Calculated properties

Task: estimate the r2SCAN result for Ce6Pd6P17 (I-43m, cubic).
Answer: Ce 5d partial density of states at the Fermi level per eV per Ce atom 0.49, Ce 4f partial density of states at the Fermi level per eV per Ce atom 0.15, Pd 4d partial density of states at the Fermi level per eV per Pd atom 0.15 and P 3p partial density of states at the Fermi level per eV per P atom 0.092